r²SCAN gives LaAu₃Al₃ (space group Pmmn, No. 59) an elastic stiffness constant C11 of 173 GPa, an elastic stiffness constant C12 of 96.3 GPa, an elastic stiffness constant C13 of 79.1 GPa, an elastic stiffness constant C22 of 124 GPa, an elastic stiffness constant C23 of 74.4 GPa and an elastic stiffness constant C33 of 185 GPa. r²SCAN predicts that Sr2Pd5Zn5 (space group Pmmm) has an elastic stiffness constant C11 of 182 GPa, an elastic stiffness constant C12 of 75.2 GPa, an elastic stiffness constant C13 of 78.4 GPa, an elastic stiffness constant C22 of 132 GPa, an elastic stiffness constant C23 of 58.2 GPa and an elastic stiffness constant C33 of 126 GPa. r²SCAN predicts that Hf₂PdAg₃ (space group P4mm, No. 99) has an elastic stiffness constant C11 of 172 GPa, an elastic stiffness constant C12 of 147 GPa, an elastic stiffness constant C13 of 103 GPa, an elastic stiffness constant C33 of 230 GPa, an elastic stiffness constant C44 of 66.3 GPa and an elastic stiffness constant C66 of 110 GPa. r²SCAN gives Ba₃Zr₂O₆ (space group I4/mmm, No. 139) an elastic stiffness constant C11 of 241 GPa, an elastic stiffness constant C12 of 69.9 GPa, an elastic stiffness constant C13 of 48.7 GPa, an elastic stiffness constant C33 of 127 GPa, an elastic stiffness constant C44 of 48.1 GPa and an elastic stiffness constant C66 of 71.4 GPa. r²SCAN gives AgGa₄Al₇ (space group P3̄m1, No. 164) an elastic stiffness constant C11 of 116 GPa, an elastic stiffness constant C12 of 61.7 GPa, an elastic stiffness constant C13 of 68.5 GPa, an elastic stiffness constant C33 of 110 GPa, an elastic stiffness constant C44 of 16.3 GPa and an elastic stiffness constant C14 of 1.3 GPa. r²SCAN gives La4Ni3Pb4 (space group R3) an elastic stiffness constant C11 of 82.9 GPa, an elastic stiffness constant C12 of 40.0 GPa, an elastic stiffness constant C13 of 36.7 GPa, an elastic stiffness constant C33 of 84.4 GPa, an elastic stiffness constant C44 of 13.7 GPa and an elastic stiffness constant C14 of -1.8 GPa. r²SCAN+U predicts that Co₅Mn₃O₁₆ (space group Cm, No. 8) has an elastic stiffness constant C46 of 2.4 GPa. r²SCAN gives Pd₅SnSe (space group P4/mmm, No. 123) an elastic stiffness constant C11 of 178 GPa, an elastic stiffness constant C12 of 120 GPa, an elastic stiffness constant C13 of 126 GPa, an elastic stiffness constant C33 of 167 GPa, an elastic stiffness constant C44 of 47.8 GPa and an elastic stiffness constant C66 of 14.5 GPa.